Crystal  Space group  System  Theory  Phonon frequency below which 50% of the heat is carried for a grain size of 100 nm [cm⁻¹]  Phonon frequency below which 90% of the heat is carried for a grain size of 100 nm [cm⁻¹]
In2CrVO6  R3  for T = 300 K  r²SCAN+U  89  244
InGeIrO6  P-31c  for T = 300 K  r2SCAN  89  195
KMnPO3F3  P2_1/c  for T = 300 K  r²SCAN+U  55  336
BaCo3O6  C2/m  at 600 K  r²SCAN+U  221  371
AgGa5Se8  P-42m  for T = 300 K  r²SCAN+rVV10  54  95
TaPtAl  F-43m  for T = 300 K  r2SCAN  95  152
Ba3Cu3Sc4O12  I4/mcm  for T = 600 K  r2SCAN  55  350
bazirite (barium zirconium silicate)  -  for T = 600 K  r2SCAN  72  410